Within r²SCAN shifted to the HSE06 gap, Ca₃ZnO₄ (Pmn2₁) is found to have a RI at 589 nm (along a) of 1.84, a refractive index nb at 589 nm of 1.83 and a refractive index along the c axis at 589 nm of 1.81.

C₁₂H₈Cl₂N₄Ni (Fdd2) was studied in r²SCAN+rVV10 shifted to the HSE06 gap, where its RI at 589 nm (along a) equals 1.95, its refractive index nb at 589 nm equals 2.00 and its refractive index along the c axis at 589 nm equals 1.62.

Within r²SCAN shifted to the HSE06 gap, AgAlSnS₄ (Imma) is found to have a RI at 589 nm (along a) of 2.75, a refractive index nb at 589 nm of 2.88 and a refractive index along the c axis at 589 nm of 2.83.

Within r²SCAN shifted to the HSE06 gap, Ge₂ON₂ (Imm2) is found to have a RI at 589 nm (along a) of 1.99, a refractive index nb at 589 nm of 1.88 and a refractive index along the c axis at 589 nm of 1.96. When Ge2ON2 (phase not stated) is measured, the refractive index is 1.8 (film, GeO2 layer nitrided by long ammonia anneal).

C₁₄H₂₆Cl₄Hg₂N₂O₄P₂S₂ (P-1) was studied in r²SCAN+rVV10 shifted to the HSE06 gap, where its refractive index for 589 nm light polarised at an angle of 14° to the b-axis equals 1.71, its refractive index at 589 nm in a direction 39° from the a axis equals 1.82 and its refractive index at 589 nm in a direction 51° from the a axis equals 1.92.

K2Pb2Ti2O7 (P-3) was studied in r²SCAN shifted to the HSE06 gap, where its no(589 nm) equals 2.03 and its refractive index along the c axis at 589 nm equals 1.92.

Tl₂V₈O₂₁ (C2/m) was studied in r²SCAN shifted to the HSE06 gap, where its refractive index at 589 nm in a direction 13° from the a axis equals 2.44, its refractive index at 589 nm at 13° to the c axis equals 2.51 and its refractive index nb at 589 nm equals 2.69.

Within r²SCAN+rVV10 shifted to the HSE06 gap, CuInAt₄ (I-4) is found to have a no(589 nm) of 2.84 and a refractive index along the c axis at 589 nm of 2.88.